Computed values

NbCaN2 [I4_1/amd, no. 141] was studied in DFT-r2SCAN, where its cell volume (16 atoms) equals 192.8 Å³.
Within DFT-PBEsol, YAlSi2O7 [C2] is found to have a volume of the conventional unit cell of 240.7 Å³ and a number of formula units Z of 2.
Within r²SCAN+rVV10, InSnTe [R-3m] is found to have a cell volume V (hexagonal axes) of 645.1 Å³ and a number of atoms in the cell of 18.
Co2NiAu6Ga6 [R3] was studied in DFT-PBEsol, where its unit cell volume (hexagonal axes) equals 731.1 Å³, its number of formula units Z equals 3 and its volume per atom equals 16.25 Å³.
Within DFT-PBEsol, ordered Sn0.5Ge0.5O2 [Pmn2_1, no. 31] is found to have a volume of the conventional unit cell (12 atoms) of 129.5 Å³ and a volume per atom of 10.79 Å³.
MgAu3 [I4/mmm, no. 139] was studied in DFT (LDA), where its cell volume V (8 atoms) equals 132.0 Å³.
L12 NiFe3 was studied in DFT-PBEsol (remark: doubtful), where its unit cell volume (Z = 1) equals 43.51 Å³.
Al2Ga5P3Sb4 [R3m, no. 160] was studied in PET-OMAD-S+D3(BJ) (machine-learned potential), where its unit cell volume (hexagonal axes, Z = 3) equals 1009 Å³.
Within r²SCAN0, potassium fluoride [Fm-3m, no. 225] is found to have a conventional cell volume of 148.6 Å³ and a number of formula units Z of 4.
Within DFT-PBE, NiCuPtCo [P4mm, no. 99] is found to have a volume of the conventional unit cell of 49.93 Å³ and a number of formula units Z of 1.
Hf3AlN [Cmcm] was studied in r²SCAN+rVV10, where its volume of the unit cell (20 atoms) equals 329.8 Å³ and its volume per atom equals 16.49 Å³.
Sb3AlPAs3 [R3m, no. 160] was studied in DFT-PBEsol, where its unit cell volume (hexagonal axes, 24 atoms) equals 696.6 Å³.
Mg2Si2PSbAs2 [C2, no. 5] was studied in SevenNet-l3i5 (machine-learned potential), where its cell volume V equals 396.6 Å³ and its number of atoms in the cell equals 16.
CaSrF2 [R-3m, no. 166] was studied in DFT-r2SCAN, where its unit cell volume (hexagonal axes) equals 276.3 Å³ and its number of formula units Z equals 3.
Within DFT-r2SCAN, Ta2CoAl3 [R-3m] is found to have a unit cell volume (hexagonal axes, Z = 3) of 263.3 Å³.
CsPt2Ga [R-3m] was studied in DFT-PBE, where its unit cell volume (hexagonal axes) equals 346.6 Å³ and its number of atoms in the cell equals 12.
Within B1WC, TiHgCu2S4 [I-42m, no. 121] is found to have a unit cell volume (Z = 2) of 313.5 Å³.
Within SevenNet-l3i5 (machine-learned potential), In5Hf3 [Pmmm, no. 47] is found to have a cell volume of 177.5 Å³ and a number of formula units Z of 1.
WNbTa2Se8 [P2/m, no. 10] was studied in DFT-PBE, where its unit-cell volume equals 262.6 Å³, its number of formula units Z equals 1 and its volume per atom equals 21.88 Å³.
Within DFT-HSE06, dolomite-type MgSnB2O6 is found to have a cell volume (hexagonal axes, Z = 3) of 287.7 Å³ and a volume per atom of 9.590 Å³.
Sr2Mn2CP2 [C2/m] was studied in DFT-PBEsol, where its volume of the unit cell equals 240.4 Å³ and its number of atoms in the cell equals 14.
ZrSiO4 [I41/amd] was studied in DFT-PBEsol, where its unit-cell volume (Z = 4) equals 261.9 Å³ and its volume per atom equals 10.91 Å³.
Within DFT-r2SCAN, platinum silicide [P6_3mc, no. 186] is found to have a unit-cell volume of 77.16 Å³ and a number of atoms in the cell of 4.
AuPd3 [Cmmm, no. 65] was studied in optB88-vdW, where its conventional cell volume equals 128.5 Å³, its number of atoms in the cell equals 8 and its volume per atom equals 16.06 Å³.